Calculated properties

ZnHfN2 (P3m1), temperature: 600, carriers: electrons, doping: 19 by r2SCAN meta-GGA → ratio of the maximum n-type power factor along the best axis to the worst-axis power factor at the same carrier concentration (AMSET, 600 K) 7.6, peak n-type ZT at 600 K with an assumed lattice thermal conductivity 1.00, deformation potential constant E_1 for electrons 2.4 eV, ε_inf specified in the AMSET settings 7.5, static dielectric constant used in AMSET 33.9, effective phonon energy for polar optical scattering 76 meV